Simulation summary

| crystal | symmetry | system | method | result |
|---|---|---|---|---|
| CAS2 | P321 | element: Ca | a learned potential, harmonic, on a structure that the potential relaxed and DFT didn't | lowest optical phonon at Γ (negative if imaginary) by a learned potential 93 cm⁻¹; highest phonon at Γ without the LO shift by a learned potential 1204 cm⁻¹; lowest phonon among the waves that double the cell (negative if imaginary) by a learned potential 48 cm⁻¹; most imaginary phonon (negative, or 0 if there is none) by a learned potential 0 cm⁻¹; top of the phonon spectrum by a learned potential 1297 cm⁻¹; mean phonon frequency by a learned potential 507 cm⁻¹ |
| Al2PrLa | Fm-3m | - | a learned potential, harmonic, on a structure that the potential relaxed and DFT didn't | lowest optical phonon at Γ (negative if imaginary) by a learned potential 131 cm⁻¹; highest phonon at Γ without the LO shift by a learned potential 236 cm⁻¹; lowest phonon among the waves that double the cell (negative if imaginary) by a learned potential 27 cm⁻¹; most imaginary phonon (negative, or 0 if there is none) by a learned potential 0 cm⁻¹; top of the phonon spectrum by a learned potential 249 cm⁻¹; mean phonon frequency by a learned potential 150 cm⁻¹ |
| TaK2O4H | Cm | - | a learned potential, harmonic, on a structure that the potential relaxed and DFT didn't | lowest optical phonon at Γ (negative if imaginary) by a learned potential 67 cm⁻¹; highest phonon at Γ without the LO shift by a learned potential 3885 cm⁻¹; lowest phonon among the waves that double the cell (negative if imaginary) by a learned potential -15 cm⁻¹; top of the phonon spectrum by a learned potential 3886 cm⁻¹ |
| CuCs4Cl5 | Amm2 | - | PET-MAD, harmonic (on a structure that the potential relaxed and DFT didn't) | lowest optical phonon at Γ (negative if imaginary) by a learned potential 6 cm⁻¹; highest phonon at Γ without the LO shift by a learned potential 399 cm⁻¹; lowest phonon among the waves that double the cell (negative if imaginary) by a learned potential -5 cm⁻¹; top of the phonon spectrum by a learned potential 400 cm⁻¹ |